harmonic phonons in HSE06 (as a correction to r2SCAN's) gives Li₂TiO₃ (C2/m, #12) (element: Li) a root-mean-square displacement of Li along one axis at 0 K by HSE06 of 0.0913 Å and a root-mean-square displacement of Li along one axis at 298 K by HSE06 of 0.129 Å.